Simulation summary

With DFT-LDA, we obtain for Hf3NiRu2 [#123] (remark: doubtful: it includes the strain energy of another functional's geometry) a formation energy of -0.63 eV/atom.
Calculations on Cd2OTe [I-42d] (+3% biaxial strain in the (001) plane) with r2SCAN meta-GGA yield a lowest zone-centre optic mode frequency (negative when imaginary) of 44.08 cm⁻¹.